At the r²SCAN+rVV10 level, a film of ZrIr₃(110) on La₂Zr₂O₇(110) shows a minimum interfacial distance of 2.05 angstrom and an interfacial dipole of 0.81 eV.
At the HSE06 level, Mn2FeF8 (space group I-42m) shows a calculated band gap of 0.00 eV.
At the r2SCAN level, AgGaO2 (space group Pna21) (remark: By 300 K the gap moves by over half of itself, which is too much for a theory of second order) shows a Fröhlich polaron binding energy E_p (hole) of 262 meV and an electron polaron binding energy (Fröhlich model) of 47 meV.
At the r2SCAN level, Ag1 Au1 Pd4 (space group Cmmm) shows a reflectance at 450 nm of 56 %, a reflectance at 550 nm of 63 %, a reflectance at 633 nm of 66 % and a reflectance at 650 nm of 67 %.
At the r2SCAN level, Cu5 Sn1 Th1 (space group Pnma) shows a Fermi-level density of states of 0.29 per eV per atom.
At the r2SCAN level, P_{S} in zinc-blende mercury sulfide (1 in 16) shows a lattice parameter a of 5.921 angstrom, a mean dopant–neighbour distance over the 4 closest atoms of 2.445 angstrom and a per-atom volume change ΔV/V_0 of -0.367 %.
At the GW (G0W0@r²SCAN) level, Al1 O3 Rb3 (space group C2/m) shows a calculated minimum direct band gap of 5.43 eV, a quasiparticle renormalization factor Z at the VBM of 0.77, a Z(CBM) of 0.86, a calculated band-gap energy (incl. SOC) of 5.43 eV and a calculated direct gap E_g,dir with spin-orbit coupling included of 5.43 eV.
At the r²SCAN+rVV10 level, F6 O8 Rb1 (space group P1̄) shows an E_above_hull of 22 meV atom⁻¹, a crystal binding energy relative to isolated atoms of 2.41 eV/atom and a ρ of 2.56 g/cm^3.
According to r2SCAN, Sc5PtCu4 (space group P4/mmm) has a scandium 3d density of states at the Fermi energy per eV per scandium atom of 0.71, a platinum 5d density of states at the Fermi energy per eV per platinum atom of 0.18 and a copper 3d density of states at the Fermi energy per eV per copper atom of 0.10.
At the r²SCAN+rVV10 level, a film of Ta(110) on ZnSiN₂(010), coincidence cell 2 shows a minimum interfacial distance of 2.17 angstrom and an interfacial dipole of 0.888 eV.
According to r2SCAN, Nd3Tl (space group Pm-3m) has a ΔE_f of -0.29 eV/atom.
According to PBEsol, Ag1 S2 Sc1 (space group P3m1) has an atomic volume of 20.1 Å^3/atom.